Simulation summary

At the HSE12s level, Cu2InSc (No. 71) shows a calculated energy band gap of 0.0 eV.
According to r2SCAN+rVV10, AgCdBr4 (P2/m) has a principal component of the electric field gradient at the silver site of -7.87 ×10²¹ V/m², an Ag quadrupolar asymmetry parameter ηQ of 0.23, a principal component of the electric field gradient at the cadmium site of 9.15 ×10²¹ V/m² and a Cd quadrupolar asymmetry parameter ηQ of 0.05.